First-principles data

Task: estimate the r2SCAN result for beta-magnesium molybdate.
Answer: cell volume V 639.8 Å³ and number of atoms in the cell 48

Q: What does r²SCAN+rVV10 give for monoclinic Ga2Hg4Te6IBr (Cm, monoclinic)?
A: The cell volume V is 942.2 Å³ and the number of formula units Z is 2.

Q: What does PBEsol give for Ca2BiTaO6 (P4/mmm)?
A: The cell volume V is 148.6 Å³ and the number of formula units Z is 1.

Task: estimate the PBEsol result for Mn3RhN (Pm-3m) (remark: doubtful).
Answer: cell volume V (Z = 1) 50.99 Å³

Task: estimate the r2SCAN result for tetragonal ordered Cd0.2Zn0.8O (I-4m2, tetragonal).
Answer: cell volume V 252.4 Å³, number of atoms in the cell 20 and volume per atom 12.62 Å³

Task: estimate the r²SCAN+rVV10 result for hexagonal NbSe2 (niobium(IV) selenide) (P63/mmc, hexagonal).
Answer: cell volume V (Z = 2) 132.8 Å³

Task: estimate the PBEsol result for orthorhombic TaRb3Se3Te (Cmc21, orthorhombic).
Answer: cell volume V (Z = 4) 1170 Å³ and volume per atom 36.58 Å³

Task: estimate the PBEsol result for orthorhombic ordered Rb0.5Li0.5I (Cmcm, orthorhombic).
Answer: cell volume V (16 atoms) 615.0 Å³ and volume per atom 38.44 Å³

Q: What does PBEsol give for CdSb2TiS6 (R3)?
A: The cell volume V (hexagonal axes, Z = 3) is 663.8 Å³ and the volume per atom is 22.13 Å³.

Task: estimate the r2SCAN result for ScW2N5 (P-3).
Answer: cell volume V (Z = 10) 1190 Å³

Task: estimate the PW91 result for trigonal SrGe2Si2 (P-3m1, trigonal).
Answer: cell volume V 118.4 Å³ and number of atoms in the cell 5

Task: estimate the r2SCAN result for Lu2ZnO4 (Fd-3m).
Answer: cell volume V (Z = 8) 751.0 Å³

Q: What does BLYP+D3 give for monoclinic LuFCl2 (C2/c, monoclinic)?
A: The cell volume V (16 atoms) is 319.2 Å³.

Task: estimate the r2SCAN result for tetragonal Sn3Be8MnSi4P16 (I-4, tetragonal).
Answer: cell volume V (64 atoms) 1149 Å³ and volume per atom 17.96 Å³

Q: What does r²SCAN+rVV10 give for orthorhombic francium copper plutonium sulfide (FrCuPuS3) (Cmcm, orthorhombic)?
A: The cell volume V (Z = 4) is 636.5 Å³.

Task: estimate the r2SCAN result for cubic Y-Sc-Cu compound YScCu4 (F-43m, cubic).
Answer: cell volume V (Z = 4) 379.7 Å³